According to r²SCAN, Sr<sub>3</sub>Ge<sub>4</sub> [Immm] has a permittivity at 633 nm (ε1) of 6.5 and a permittivity at 633 nm (ε2) of 7.6.
According to r2SCAN with HSE06 band edges, a Eu dopant on a Dy site in Sr<sub>2</sub>DyNbO<sub>6</sub> [P2<sub>1</sub>/c] (defect formation energy minimized over growth conditions) has a formation energy with Fermi level in mid gap of -0.05 eV.
At the r²SCAN level, Ru<sub>2</sub>Al<sub>3</sub> [I4/mmm] shows a formation energy of -0.77 eV/atom.
According to r²SCAN, Ba<sub>4</sub>NpTa<sub>3</sub>O<sub>12</sub> [Im-3m] has a net magnetic moment of 0.00 μB/atom.
At the r2SCAN+U level, CoFeP<sub>2</sub>O<sub>7</sub> [P1] shows a hole mass (at 20° from a) of 34 m_e.
According to r²SCAN, Dy<sub>3</sub>NS<sub>3</sub> [Pnma] has a bulk over shear modulus of 1.97, a longitudinal sound speed of 4.31 km/s, a transverse sound speed of 2.37 km/s, a mean sound speed of 2.65 km/s, a Debye temperature of 286 K and a minimum lattice thermal conductivity of 0.66 W/(m K).
At the r²SCAN level, Mg2HfFeRh4 [P4/mmm] shows an electrons per atom (filled shells, Hf 5d) of 3.0, a band centre from the Fermi level (filled shells, Hf 5d) of -2.96 eV, an electrons per atom (filled shells, Fe 3d) of 6.4, a band centre from the Fermi level (filled shells, Fe 3d) of -3.72 eV, an electrons per atom (filled shells, Rh 4d) of 8.6 and a band centre from the Fermi level (filled shells, Rh 4d) of -2.53 eV.
At the r²SCAN level, Pd2Pt3Sn2 [C2/m] shows a colour CIELAB (L*) of 81, a colour CIELAB (a*) of -1, a colour CIELAB (b*) of 4 and a colour CIELAB (C*) of 4.
At the r²SCAN level, AgRu(SO<sub>4</sub>)<sub>2</sub> [C2/m] shows an elastic constant (C11) of 94.9 GPa, an elastic constant (C12) of 40.4 GPa, an elastic constant (C13) of 27.9 GPa, an elastic constant (C22) of 179 GPa, an elastic constant (C23) of 56.0 GPa and an elastic constant (C33) of 76.3 GPa.
According to r2SCAN+rVV10, Cu<sub>2</sub>MoSe<sub>4</sub> [P-42m] has an energy above hull of 45 meV/atom, a cohesive energy of 3.97 eV/atom and a density of 5.40 g/cm³.
According to r²SCAN, Rb<sub>2</sub>PaNpO<sub>6</sub> [P4/mmm] has a volume of 16.4 Å³/atom.
At the r2SCAN+rVV10 level, glassy Al<sub>25</sub>Hf<sub>12.5</sub>O<sub>62.5</sub> (at.%) (remark: a learned potential made the glass) shows a harmonic heat capacity (500 K) of 0.546 J/(g K) and a harmonic heat capacity (600 K) of 0.571 J/(g K).
According to r2SCAN+SOC, HoSe<sub>2</sub> [P4/nmm] (remark: The undoped crystal's own electrons and holes change the coefficient by 10 μV/K or more up to 10²⁰ per cm³ at 300 K, up to 10²¹ at 600 K and up to 10²¹ at 900 K, and the second set's often at heavier doping and lower temperature too. Those values hang on the overlap, and on giving electrons and holes the same relaxation time. r2SCAN can close a real gap) has a undoped carriers of each sign (300 K) of 3.8e+21 per cm³, a undoped carriers of each sign (600 K) of 3.8e+21 per cm³ and a undoped carriers of each sign (900 K) of 3.8e+21 per cm³.
At the r²SCAN level, CuNbMo<sub>14</sub> [Cmmm] (pressurized to 4 GPa) shows a volume of 15.4 Å³/atom.
At the r2SCAN shifted to the HSE06 gap level, Rb<sub>2</sub>GeTe<sub>3</sub>O<sub>12</sub> [R-3m] shows a refractive index at 589 nm (across c) of 1.87 and a refractive index at 589 nm (along c) of 1.91.
According to AK13, CdSnP<sub>2</sub> chalcopyrite has a hole mass (harmonic mean over directions) of 0.281 m_e.